{"formula": "Cu5O13Sc5", "sg": "P1", "xc": "r²SCAN", "energy above hull [meV/atom]": 59, "cohesive energy [eV/atom]": 5.70, "density [g/cm³]": 4.69}
{"formula": "Br2Eu2Te", "sg": "R-3m", "case": "151Eu Mössbauer spectroscopy", "xc": "r²SCAN+rVV10", "isomer shift against EuF3 (Eu) [mm/s]": -12.9, "quadrupole coupling (Eu) [mm/s]": 3.81, "field gradient Vzz (Eu) [×10²¹ V/m²]": 3.03, "field gradient's asymmetry (Eu)": 0.00}
{"formula": "FeTh", "sg": "P21/m", "xc": "GGA-PBEsol", "density [g/cm³]": 11.99, "energy above competing phases [meV/atom]": 50, "states at Fermi level [per eV per atom]": 0.99}
{"formula": "HgTe3Zn2", "sg": "Imm2", "xc": "PET-OMAD-S+D3(BJ) (machine-learned potential)", "lowest optical phonon at the zone centre (negative if imaginary) [cm⁻¹]": 26.51, "mean lattice thermal conductivity at 300 K [W/(m K)]": 1.885, "mean lattice thermal conductivity at 300 K with a single isotope of each element [W/(m K)]": 1.902}
{"formula": "BaBe2Cl6", "sg": "C2/c", "xc": "r²SCAN+rVV10", "energy of formation [eV per atom]": -2.1}
{"formula": "GeS5TaTl", "sg": "P-1", "xc": "r²SCAN", "electrons per atom (filled shells, Tl 6s)": 1.9, "band centre from the valence band top (filled shells, Tl 6s) [eV]": -3.87, "electrons per atom (filled shells, Tl 6p)": 0.8, "electrons per atom (filled shells, Ge 4s)": 1.2, "band centre from the valence band top (filled shells, Ge 4s) [eV]": -9.64, "electrons per atom (filled shells, Ge 4p)": 2.2}
{"formula": "CuAl", "sg": "Cmcm", "xc": "r²SCAN", "lattice constant a [Å]": 2.805, "lattice constant b [Å]": 9.466, "lattice constant c [Å]": 4.000, "density [g/cm³]": 5.662, "mean distance to the nearest neighbour [Å]": 2.478, "shortest distance from Cu to another atom [Å]": 2.455, "experiment": "CuAl (body-centered orthorhombic): density 5.13 g/cm³"}
{"formula": "ordered In0.5Ga2.5As2", "sg": "R3m", "case": "hole carriers", "xc": "HSE06+SOC", "highest power factor over relaxation time (300 K) [×10¹⁰ W/(m K² s)]": 0.073, "highest power factor over relaxation time (600 K) [×10¹⁰ W/(m K² s)]": 0.21, "highest power factor over relaxation time (900 K) [×10¹⁰ W/(m K² s)]": 0.28}